{"compound": "K7AuH5", "space_group": "Cmcm", "method": "r2SCAN+rVV10", "nearest-neighbour K–H distance [Å]": 2.71, "nearest-neighbour K–Au distance [Å]": 3.28}
{"compound": "Hf6CN", "space_group": "P-31c", "method": "DFT-r2SCAN", "nearest-neighbour Hf–N distance [Å]": 2.24, "nearest-neighbour Hf–C distance [Å]": 2.26}